tetragonal lithium mercury tin telluride (Li2HgSnTe4) in No. 82, temperature: 300, carriers: electrons, doping: 19 by AMSET in r2SCAN with spin-orbit coupling => AMSET-predicted Seebeck coefficient α at 300 K for 10¹⁹ cm⁻³ electron doping -285 uV/K